Mn₅NiSnGe (space group Amm2)
functional: PBEsol
remark: another spin order may be lower
total spin moment: 8.86 μB per formula unit

Fe₄Mo₃O₁₃ (space group P1)
functional: r2SCAN+U
total spin moment: 8.0 μB per formula unit

yttrium oxide nitrate (YO(NO₃)) (space group Pcca)
functional: r2SCAN+rVV10
total spin moment: 0.00 μB per formula unit

Ca3SiSe5 (space group C2)
functional: r²SCAN
total spin moment: 0.00 μB per formula unit

Y₁₆InSi₁₁ (space group P4̄)
functional: r²SCAN
total spin moment: 0.00 μB per formula unit

IrRhCoNi (space group R3m)
functional: r²SCAN
remark: other calculations of this phase find no net moment
total spin moment: 3.18 μB per formula unit

La₂Rh₃Cd₄O₂ (space group I4/mmm)
functional: r²SCAN
total spin moment: 0.00 μB per formula unit

MgAs2Cl2 (space group R-3m)
functional: HSE06+D3
total spin moment: 0.00 μB per formula unit

MgCd₂ZnS₄ (space group I4̄2m)
functional: r²SCAN
total spin moment: 0.00 μB per formula unit

NaLiMn2O3 (space group P212121)
functional: r²SCAN
total spin moment: 0.00 μB per formula unit

Tl₃AsTe₃ (space group R3m)
functional: r2SCAN+rVV10
total spin moment: 0.00 μB per formula unit

CrRh2Pt (space group C2/m)
functional: LDA
remark: another spin order may be lower
total spin moment: 1.65 μB per formula unit